## K2Ni(CO3)2·4H2O (P2_1/c)
r2SCAN+U+rVV10 results
average on-site harmonic force constant for potassium: 47 N/m
average on-site harmonic force constant for nickel: 220 N/m
average on-site harmonic force constant for hydrogen: 232 N/m
average on-site harmonic force constant for carbon: 890 N/m
average on-site harmonic force constant for oxygen: 442 N/m

## La4VOSe6 (P63mc)
r2SCAN results
average on-site harmonic force constant for lanthanum: 116 N/m
average on-site harmonic force constant for vanadium: 102 N/m
average on-site harmonic force constant for oxygen: 106 N/m
average on-site harmonic force constant for selenium: 90 N/m